Computed values

DFT (PBEsol) predicts that Ga$_{2}$NAs in R3m, #160 (under an applied pressure of 12 GPa) has an e-ph resistivity at 300 K (I ∥ ab) of 44.18 μΩ-cm, a ρ$_{ph}$(300 K) along c of 80.86 μΩ-cm, an electron-phonon interaction constant lambda of 0.381 and an electron mean free path at 300 K of 7.729 nm.